| Crystal | Space group | Theory | Result |
|---|---|---|---|
| C14 ScRu₂ | - | r2SCAN | elastic compliance sum S11 + S12 at 0 K 3.80 1/TPa; elastic compliance constant s13 at T = 0 K -2.30 1/TPa; elastic compliance constant s33 at T = 0 K 6.57 1/TPa |
| wurtzite BP | P63mc | r2SCAN | elastic compliance sum S11 + S12 at 0 K 2.12 1/TPa; elastic compliance constant s13 at T = 0 K -0.09 1/TPa; elastic compliance constant s33 at T = 0 K 2.15 1/TPa |
| hexagonal Li2O2 | P63/mmc | r2SCAN | elastic compliance sum S11 + S12 at 0 K 4.50 1/TPa; elastic compliance constant s13 at T = 0 K -0.26 1/TPa; elastic compliance constant s33 at T = 0 K 5.52 1/TPa |
| α-SnO | P4/nmm, #129 | r2SCAN+rVV10 | elastic compliance sum S11 + S12 at 0 K 5.31 1/TPa; elastic compliance constant s33 at T = 0 K 27.6 1/TPa |
| scrutinyite (PbO₂) | - | r2SCAN | elastic compliance constant s11 at T = 0 K 11.0 1/TPa; elastic compliance constant s22 at T = 0 K 10.6 1/TPa; elastic compliance constant s33 at T = 0 K 8.00 1/TPa; elastic compliance constant s12 at T = 0 K -5.57 1/TPa; elastic compliance constant s13 at T = 0 K -4.48 1/TPa; elastic compliance constant s23 at T = 0 K -0.56 1/TPa |
| orthorhombic BaSi₂O₅ | - | r2SCAN | elastic compliance constant s11 at T = 0 K 12.2 1/TPa; elastic compliance constant s22 at T = 0 K 7.75 1/TPa; elastic compliance constant s33 at T = 0 K 14.1 1/TPa; elastic compliance constant s12 at T = 0 K -2.33 1/TPa; elastic compliance constant s13 at T = 0 K -5.01 1/TPa; elastic compliance constant s23 at T = 0 K -0.74 1/TPa |